When Bi3Sb2Br2F13 in Cc is calculated with r2SCAN+rVV10, the unit cell volume is 1290 Å³, the number of atoms in the cell is 80 and the volume per atom is 16.12 Å³.
We ran DFT-r2SCAN on KLiP2O6 in P21/c and found that its unit cell volume is 1109 Å³ and its number of formula units Z is 8.
We ran DFT-r2SCAN on TaWB in Cmcm and found that its cell volume V is 154.7 Å³ and its number of atoms in the cell is 12.
When Na2Mg3Pb2 in P42/mcm is calculated with DFT-r2SCAN, the conventional cell volume (Z = 2) is 359.2 Å³.
When Y4Ni3In16 in P4/mmm is calculated with DFT-r2SCAN, the volume of the unit cell is 517.5 Å³ and the number of atoms in the cell is 23.
We ran HSEsol on cubic spinel cadmium chromite and found that its volume of the unit cell (Z = 8) is 618.8 Å³.
We ran DFT-r2SCAN on TaNbCo6 in P4/mmm and found that its unit cell volume is 93.39 Å³, its number of formula units Z is 1 and its volume per atom is 11.67 Å³.
When SrMg11Ni24O36 in Cmmm is calculated with r2SCAN+U, the unit cell volume is 1351 Å³ and the number of formula units Z is 2.
We ran DFT-HSE06 on Rh5Al3 in Cmmm and found that its cell volume V (Z = 2) is 213.9 Å³ and its volume per atom is 13.37 Å³.
We ran r2SCAN+U+rVV10 on Rb3LiMn2Cl9 in P-3m1 and found that its cell volume V (15 atoms) is 364.5 Å³ and its volume per atom is 24.30 Å³.
When Nb2BeGe in Amm2 is calculated with DFT-r2SCAN, the unit-cell volume (Z = 2) is 118.0 Å³.
We ran MACE-MPA-0 (machine-learned potential) on NbGe2 (niobium digermanide) in I4/mmm and found that its cell volume is 100.2 Å³ and its number of formula units Z is 2.